Calculated properties

PET-OMat-S (machine-learned potential) run on CoNi4Si10 in C2/m, No. 12, Ge on the Si site (site 1 of 5), on 1 of 30 sublattice sites finished: ΔE_sub = 0.45 eV
r²SCAN+U run on Cs4Mn2PdF12 in I41/amd, at 300 K finished: phonon thermal conductivity in the a direction inside one 100 nm grain = 0.73 W/m·K, κL along b in a single 100 nm grain = 0.73 W/m·K, single-grain lattice thermal conductivity κl (c axis, 100 nm grain) = 0.49 W/m·K
PET-OMAD-S+D3(BJ) (machine-learned potential) run on YInI6 in C2, No. 5, two-dimensional (2D) nanosheet, 3L finished: energy of cleavage = 0.35 J m-2
r²SCAN with HSE06 band edges run on Pd in contact with GaAs(100) (remark: this method failed a lab check: a barrier's change between two contacts on one III–V crystal; this method failed a lab check: a barrier's change between two nitrides or other such compounds on Si or Ge) finished: barrier height ΦBn = 0.718 eV, barrier height ΦBp = 0.508 eV [measured: Pd on GaAs: Schottky barrier for electrons 0.93 eV (300 K, n-type, highest reported value), Schottky barrier for holes 0.485 eV (p-type, I-V)]